LiAg2VSe4 in I-42m
functional: r2SCAN+rVV10
ΔE_hull: 73 meV/atom
cohesion energy: 3.53 eV per atom
ρ_calc: 5.00 g/cm³

O6PtSbSr2 in C2/m, No. 12
functional: r²SCAN
ΔE_hull: 64 meV/atom
cohesion energy: 4.92 eV per atom
ρ_calc: 6.93 g/cm³
formation energy with SOC: -2.037 eV per atom

C17H16N2O4 in P-1, No. 2
functional: r2SCAN+rVV10
ΔE_hull: 221 meV/atom
cohesion energy: 5.06 eV per atom
ρ_calc: 1.44 g/cm³

CrPaS4 in C2/c, No. 15
functional: r²SCAN
ΔE_hull: 48 meV/atom
cohesion energy: 5.03 eV per atom
ρ_calc: 4.92 g/cm³
formation energy with SOC: -1.427 eV per atom

F6KRh in R-3, No. 148
functional: r²SCAN
ΔE_hull: 0.0 meV/atom
cohesion energy: 3.51 eV per atom
ρ_calc: 3.71 g/cm³

HgTe (mercury(II) telluride) in Pnma, No. 62
functional: r2SCAN+rVV10
ΔE_hull: 20 meV/atom
cohesion energy: 1.76 eV per atom
ρ_calc: 8.27 g/cm³
formation energy with SOC: -0.155 eV per atom
experiment: HgTe (F-43m): cohesive energy = 1.65 eV per atom, density = 8.1 g/cm³; HgTe (cubic, F-43m): formation enthalpy = -32.2 kJ/mol (298 K)

BaHfF6 in R-3m
functional: r²SCAN
ΔE_hull: 36 meV/atom
cohesion energy: 5.86 eV per atom
ρ_calc: 5.78 g/cm³
formation energy with SOC: -4.154 eV per atom

K3SiTe3 in C2/m
functional: r2SCAN+rVV10
ΔE_hull: 0.0 meV/atom
cohesion energy: 3.13 eV per atom
ρ_calc: 3.43 g/cm³
formation energy with SOC: -0.969 eV per atom
experiment: density = 3.36 g/cm³ (monoclinic, directly measured)

Ba4CoI2O12 in R-3m
functional: r²SCAN
ΔE_hull: 48 meV/atom
cohesion energy: 4.42 eV per atom
ρ_calc: 6.52 g/cm³
formation energy with SOC: -1.806 eV per atom

AuCsPaTe3 in Cmcm, No. 63
functional: r2SCAN+rVV10
ΔE_hull: 0.0 meV/atom
cohesion energy: 4.16 eV per atom
ρ_calc: 7.35 g/cm³
formation energy with SOC: -0.988 eV per atom

BaI4K2 in C2/m, No. 12
functional: r2SCAN+rVV10
ΔE_hull: 78 meV/atom
cohesion energy: 3.20 eV per atom
ρ_calc: 3.51 g/cm³
formation energy with SOC: -1.772 eV per atom
experiment: BaI4K2 (I-43d): density = 4.12 g/cm³ (Eu2+-doped)

CaCuO2 in Cmmm, No. 65
functional: r²SCAN
ΔE_hull: 57 meV/atom
cohesion energy: 4.87 eV per atom
ρ_calc: 4.80 g/cm³

F8Sr2Y in P-1, No. 2
functional: r²SCAN
ΔE_hull: 79 meV/atom
cohesion energy: 5.23 eV per atom
ρ_calc: 4.57 g/cm³

PtIn6Ga2O8 in Fm-3m
functional: r²SCAN
ΔE_hull: 0.0 meV/atom
cohesion energy: 4.52 eV per atom
ρ_calc: 7.58 g/cm³
formation energy with SOC: -1.670 eV per atom

Ba4Ir3O12Y in C2/m, No. 12
functional: r²SCAN
ΔE_hull: 0.0 meV/atom
cohesion energy: 5.62 eV per atom
ρ_calc: 7.98 g/cm³
formation energy with SOC: -2.252 eV per atom

Tb2Co(SO4)2(TeO3)2 in P-1
functional: r2SCAN+U
remark: 4f levels left out
ΔE_hull: 0.0 meV/atom
ρ_calc: 5.31 g/cm³
net magnetic moment excluding 4f moments: 3 μB per formula unit
formation energy with SOC: -2.142 eV per atom

C16H14N2O in P-1, No. 2
functional: r2SCAN+rVV10
ΔE_hull: 172 meV/atom
cohesion energy: 5.18 eV per atom
ρ_calc: 1.38 g/cm³

C14H18N2O3S in P-1, No. 2
functional: r2SCAN+rVV10
ΔE_hull: 151 meV/atom
cohesion energy: 4.75 eV per atom
ρ_calc: 1.38 g/cm³

half-Heusler BiRhTi
functional: r²SCAN
ΔE_hull: 0.0 meV/atom
cohesion energy: 4.74 eV per atom
ρ_calc: 9.88 g/cm³
formation energy with SOC: -0.553 eV per atom

C12H16ClN3O2S in P-1, No. 2
functional: r2SCAN+rVV10
ΔE_hull: 173 meV/atom
cohesion energy: 4.66 eV per atom
ρ_calc: 1.53 g/cm³

Nd3O7Sb in Cmcm, No. 63
functional: r²SCAN
remark: 4f levels left out
ΔE_hull: 0.0 meV/atom
ρ_calc: 7.00 g/cm³
formation energy with SOC: -3.092 eV per atom

K3Ca2H7 in I4/mmm
functional: r²SCAN
ΔE_hull: 32 meV/atom
cohesion energy: 2.37 eV per atom
ρ_calc: 1.51 g/cm³

Cu2F7Fr2 in C2/m, No. 12
functional: r²SCAN
ΔE_hull: 74 meV/atom
ρ_calc: 5.91 g/cm³
formation energy with SOC: -2.195 eV per atom

Ag3Co4O12Y in Im-3, No. 204
functional: r2SCAN+U
ΔE_hull: 35 meV/atom
ρ_calc: 7.24 g/cm³